Calculated properties

At the r2SCAN level, BaPd2As2 (space group P4/mmm) shows a root-mean-square displacement of Ba along one axis at 0 K of 0.041 Å, a root-mean-square displacement of Pd along one axis at 0 K of 0.046 Å and a root-mean-square displacement of As along one axis at 0 K of 0.043 Å. According to rMS-RPBEl, Au2CuAlTe4 (space group Aem2) (at 1.5 GPa) has an electronic density of states near the Fermi level (within about 0.4 eV) of 0.506 states/eV per atom. According to r2SCAN, the (10-11) surface of Na6PdSi2 (space group R-3m) has an E_vac − EF of 2.48 eV. At the HSE06+SOC level, Ge4Se3S (space group P-1) shows a Seebeck coefficient S of the undoped material in its most conductive direction at 900 K of -516 μV K⁻¹, an undoped Seebeck coefficient along the second-best conducting direction at 900 K of -447 μV K⁻¹ and an undoped Seebeck coefficient along the third-best conducting direction at 900 K of -151 μV K⁻¹. At the PBEsol level, calcite-type TiBO3 (space group R-3c) shows an electronic density of states near the Fermi level (within about 0.4 eV) of 0.514 states/eV per atom, a spin polarisation near the Fermi level of 97.76 % and a maximum spin magnetic moment on a single atom of 0.784 μ_B. According to r2SCAN, HgZnS2 (space group P3m1) has a harmonic mean of the directional hole effective masses of 0.303 m_0. At the r2SCAN level, Cu2ZnGeSe2S2 (space group Pmn2_1) shows a Zn NQCC (absolute value) of 3.64 MHz, a Zn NQR frequency ν_NQR (highest line) of 1.08 MHz, a germanium electric field gradient (Vzz) of 0.88 ×10²¹ V/m², a (Vxx − Vyy)/Vzz at the Ge site of 0.81, a Ge NQCC (absolute value) of 4.15 MHz and a Ge NQR frequency ν_NQR (highest line) of 0.654 MHz. According to r2SCAN, Sr3GaN3 (space group R3m) has a heat of formation of -0.69 eV atom⁻¹. At the r²SCAN+SOC level, MgHgSn2As4 (space group I-4) (remark: The undoped crystal's own electrons and holes change the coefficient by 10 μV/K or more up to 10¹⁸ per cm³ at 300 K, up to 10¹⁹ at 600 K and up to 10²⁰ at 900 K, and the second set's often at heavier doping and lower temperature too. Those values, of which some even have their sign reversed, hang on the gap, and on giving electrons and holes the same relaxation time. r2SCAN usually makes a gap too narrow. HSE06 gives these bands a gap of 0.41 eV) shows an intrinsic a-axis thermopower at 300 K of -150 μV K⁻¹, an intrinsic a-axis thermopower at 600 K of -99 μV K⁻¹, an intrinsic a-axis thermopower at 900 K of -81 μV K⁻¹, an intrinsic Seebeck coefficient along the c axis at 300 K of -145 μV K⁻¹, an intrinsic Seebeck coefficient along the c axis at 600 K of -91 μV K⁻¹ and an intrinsic Seebeck coefficient along the c axis at 900 K of -69 μV K⁻¹. According to r2SCAN, glassy SiO2–SrO–Al2O3 (46.8 mol% SiO2, 46.8 mol% SrO, 6.4 mol% Al2O3) (remark: a learned potential made the glass) has a calculated bandgap with tail states of 4.191 eV. At the r²SCAN+rVV10 level, La5InSe4 (space group I4/m) shows a surface energy for the energetically favored orientation and termination of 0.73 J m-2 and an electron work function for the energetically most favorable surface orientation and termination of 2.88 eV. At the r2SCAN level, TiGeO4 (space group Cmmm) shows a dNN(Ge–O) of 1.89 Å and a dNN(Ti–O) of 1.93 Å. According to r2SCAN, MgPt6Al (space group P4/mmm) has a 11 component of the elastic stiffness tensor in Voigt notation of 307 GPa, a 12 component of the elastic stiffness tensor in Voigt notation of 186 GPa, a 13 component of the elastic stiffness tensor in Voigt notation of 182 GPa, a 33 component of the elastic stiffness tensor in Voigt notation of 313 GPa, a 44 component of the elastic stiffness tensor in Voigt notation of 118 GPa and a 66 component of the elastic stiffness tensor in Voigt notation of 118 GPa. According to r2SCAN, a neutral missing magnesium atom in Ca3MgO4 (space group Pmmm) (32-atom cell) has a mean outward relaxation of the nearest neighbours around the defect of 0.242 Å and a largest host-atom relaxation distance of 0.329 Å. According to r2SCAN, Sr8PtP2 (space group C2/m) has a calculated band gap with SOC of 0.00 eV. According to r2SCAN, MnNiAs2 (space group Pmn21) (remark: metallic, and in good metals electrons carry most of the heat) has a B/G ratio of 1.93, a longitudinal wave velocity of 4.48 km/s, a sound velocity vT (shear mode) of 2.48 km/s, an average sound velocity of 2.77 km/s, a Debye temperature of 331 K and a minimum lattice thermal conductivity of 0.85 W m-1 K-1.